Computed values

C2 O4 Rb1 S2 Sc1 (P-1)
functional: DFT (PBEsol)
remark: doubtful: the cell and its end members may not have kept one structure
energy of mixing from RbScC2O6 and RbScC2S6 in the R-3 structure: 28.30 meV/atom